With r2SCAN+rVV10, we obtain for monoclinic gallium tin telluride (Ga₄SnTe₇) (space group Pc, No. 7) an average partial charge on gallium by Bader partitioning of 0.68 e, an average partial charge on tin by Bader partitioning of 0.70 e and an average partial charge on tellurium by Bader partitioning of -0.49 e. With DFT-r2SCAN, we obtain for monoclinic CaO₈P₂Si (space group C2/m, No. 12) an average partial charge on calcium by Bader partitioning of 1.70 e, an average partial charge on silicon by Bader partitioning of 3.38 e, an average partial charge on phosphorus by Bader partitioning of 3.90 e and an average partial charge on oxygen by Bader partitioning of -1.61 e. Calculations on La3AgSn (space group C2/m) with DFT-r2SCAN yield an average partial charge on lanthanum by Bader partitioning of 0.96 e, an average partial charge on silver by Bader partitioning of -1.25 e and an average partial charge on tin by Bader partitioning of -1.63 e. With DFT-r2SCAN, we obtain for tetragonal Zr₂Pd intermetallic (space group I4/mcm, No. 140) an average partial charge on zirconium by Bader partitioning of 0.82 e and an average partial charge on palladium by Bader partitioning of -1.63 e. With r2SCAN+rVV10, we obtain for orthorhombic NbS₂Se₂Tl₃ (space group Fmm2, No. 42) an average partial charge on thallium by Bader partitioning of 0.59 e, an average partial charge on niobium by Bader partitioning of 1.79 e, an average partial charge on selenium by Bader partitioning of -0.87 e and an average partial charge on sulfur by Bader partitioning of -0.91 e. Calculations on monoclinic C₄H₁₂I₅N (space group C2/c, No. 15) with r2SCAN+rVV10 yield an average partial charge on carbon by Bader partitioning of 0.23 e, an average partial charge on hydrogen by Bader partitioning of 0.08 e, an average partial charge on nitrogen by Bader partitioning of -1.06 e and an average partial charge on iodine by Bader partitioning of -0.16 e. Calculations on tetragonal titanium chromium germanide (Ti₂CrGe₂) (space group P4/mbm, No. 127) with DFT-r2SCAN yield an average partial charge on titanium by Bader partitioning of 1.24 e, an average partial charge on chromium by Bader partitioning of 0.33 e and an average partial charge on germanium by Bader partitioning of -1.41 e. With r2SCAN+rVV10, we obtain for orthorhombic AsBa₂PZn (space group Pmmn, No. 59) an average partial charge on barium by Bader partitioning of 1.32 e, an average partial charge on zinc by Bader partitioning of 0.34 e, an average partial charge on arsenic by Bader partitioning of -1.55 e and an average partial charge on phosphorus by Bader partitioning of -1.44 e. With DFT-r2SCAN, we obtain for ScHfPd4Si2 (space group Amm2) an average partial charge on scandium by Bader partitioning of 1.65 e, an average partial charge on hafnium by Bader partitioning of 1.78 e, an average partial charge on palladium by Bader partitioning of -0.93 e and an average partial charge on silicon by Bader partitioning of 0.15 e. With r2SCAN+rVV10, we obtain for orthorhombic GaSbSr₂Te₅ (space group Cmc2₁, No. 36) an average partial charge on strontium by Bader partitioning of 1.49 e, an average partial charge on gallium by Bader partitioning of 0.66 e, an average partial charge on antimony by Bader partitioning of 0.69 e and an average partial charge on tellurium by Bader partitioning of -0.87 e. With DFT-r2SCAN, we obtain for monoclinic lithium magnesium iridium oxide (Li₃Mg₂IrO₆) (space group C2/m, No. 12) an average partial charge on lithium by Bader partitioning of 0.91 e, an average partial charge on magnesium by Bader partitioning of 1.74 e, an average partial charge on iridium by Bader partitioning of 1.94 e and an average partial charge on oxygen by Bader partitioning of -1.36 e. Calculations on trigonal rubidium sodium indium iodide (RbNaIn₂I₈) (space group P3̄, No. 147) with r2SCAN+rVV10 yield an average partial charge on rubidium by Bader partitioning of 0.89 e, an average partial charge on sodium by Bader partitioning of 0.86 e, an average partial charge on indium by Bader partitioning of 1.15 e and an average partial charge on iodine by Bader partitioning of -0.51 e. With r2SCAN+rVV10, we obtain for triclinic calcium silver fluoride (CaAg₂F₆) (space group P1̄, No. 2) an average partial charge on silver by Bader partitioning of 1.28 e, an average partial charge on calcium by Bader partitioning of 1.70 e and an average partial charge on fluorine by Bader partitioning of -0.71 e. With r2SCAN+U+rVV10, we obtain for monoclinic Cl₆KMo₂O₂ (space group C2/m, No. 12) an average partial charge on potassium by Bader partitioning of 0.86 e, an average partial charge on molybdenum by Bader partitioning of 2.27 e, an average partial charge on oxygen by Bader partitioning of -1.01 e and an average partial charge on chlorine by Bader partitioning of -0.56 e. Calculations on tetragonal hafnium platinum bismuth antimonide (Hf₃Pt₄Bi₂Sb₂) (space group I4̄2m, No. 121) with DFT-r2SCAN yield an average partial charge on hafnium by Bader partitioning of 1.82 e, an average partial charge on platinum by Bader partitioning of -1.49 e, an average partial charge on bismuth by Bader partitioning of 0.00 e and an average partial charge on antimony by Bader partitioning of 0.25 e. With DFT-r2SCAN, we obtain for Sr2ZnRhO6 (space group R-3) an average partial charge on strontium by Bader partitioning of 1.64 e, an average partial charge on zinc by Bader partitioning of 1.44 e, an average partial charge on rhodium by Bader partitioning of 1.97 e and an average partial charge on oxygen by Bader partitioning of -1.11 e. With DFT-r2SCAN, we obtain for cubic N₂O₆Zn (space group Pa3̄, No. 205) an average partial charge on zinc by Bader partitioning of 1.47 e, an average partial charge on nitrogen by Bader partitioning of 0.93 e and an average partial charge on oxygen by Bader partitioning of -0.55 e. Calculations on monoclinic AsPV (space group C2/m, No. 12) with DFT-r2SCAN yield an average partial charge on vanadium by Bader partitioning of 1.17 e, an average partial charge on arsenic by Bader partitioning of -0.67 e and an average partial charge on phosphorus by Bader partitioning of -0.51 e. With r2SCAN+rVV10, we obtain for monoclinic cesium magnesium scandium selenide (CsMgScSe₃) (space group P2₁/m, No. 11) an average partial charge on cesium by Bader partitioning of 0.81 e, an average partial charge on magnesium by Bader partitioning of 1.63 e, an average partial charge on scandium by Bader partitioning of 1.81 e and an average partial charge on selenium by Bader partitioning of -1.42 e. With DFT-r2SCAN, we obtain for hexagonal calcium iridium silicide (Ca₅Ir₁₉Si₁₂) (space group P6̄2m, No. 189) an average partial charge on calcium by Bader partitioning of 1.42 e, an average partial charge on iridium by Bader partitioning of -1.27 e and an average partial charge on silicon by Bader partitioning of 1.42 e. With DFT-r2SCAN, we obtain for tetragonal HfZr₂Au₄Sn₄ intermetallic (space group I4̄2m, No. 121) an average partial charge on hafnium by Bader partitioning of 1.80 e, an average partial charge on zirconium by Bader partitioning of 1.70 e, an average partial charge on gold by Bader partitioning of -1.50 e and an average partial charge on tin by Bader partitioning of 0.20 e. Calculations on monoclinic lithium lutetium iodide (Li₃LuI₆) (space group C2, No. 5) with r2SCAN+rVV10 yield an average partial charge on lithium by Bader partitioning of 0.91 e, an average partial charge on lutetium by Bader partitioning of 1.93 e and an average partial charge on iodine by Bader partitioning of -0.78 e. With DFT-r2SCAN, we obtain for trigonal Y₃Pt₂ intermetallic (space group P3̄m1, No. 164) an average partial charge on yttrium by Bader partitioning of 1.64 e and an average partial charge on platinum by Bader partitioning of -2.46 e. With DFT-r2SCAN, we obtain for rhombohedral Y₂Mg₂Cu₁₅ intermetallic (space group R3̄m, No. 166) an average partial charge on yttrium by Bader partitioning of 1.73 e, an average partial charge on magnesium by Bader partitioning of 1.51 e and an average partial charge on copper by Bader partitioning of -0.43 e.